Simulation summary

Formula; Symmetry; System; Method; Result
Al3GaAu4Y2; P-4m2, No. 115; -; r2SCAN meta-GGA; "convex hull distance ΔE_hull 9 meV atom⁻¹; energy of cohesion 4.31 eV/atom; Fermi-level density of states 0.40 per eV per atom; bare Sommerfeld coefficient 9.4 mJ/(mol K²); theoretical density 9.52 g cm⁻³; SOC-corrected formation energy -0.785 eV/atom"
Hf2AgZn; P4mm; -; r2SCAN meta-GGA; "convex hull distance ΔE_hull 43 meV atom⁻¹; energy of cohesion 4.40 eV/atom; Fermi-level density of states 0.30 per eV per atom; bare Sommerfeld coefficient 2.88 mJ/(mol K²); theoretical density 11.68 g cm⁻³; SOC-corrected formation energy -0.135 eV/atom"
Ca2Pd4Sn3; Cmce; -; r2SCAN meta-GGA; "convex hull distance ΔE_hull 12 meV atom⁻¹; energy of cohesion 4.11 eV/atom; Fermi-level density of states 0.39 per eV per atom; bare Sommerfeld coefficient 8.28 mJ/(mol K²); theoretical density 7.67 g cm⁻³; SOC-corrected formation energy -0.732 eV/atom"
AlMn4Ti3; Im-3m, No. 229; double counting: fixed, bands: pbesol, kelvin: 600; PBEsol+DMFT at 600 K with a fixed double counting; "magnetic-ion share of the DMFT DOS at the gap edge where that share is smaller (0 if gapless or if a wide band sets the gap) 0.00 %; electronic heat capacity coefficient by DMFT 69.6 mJ/(mol K²)"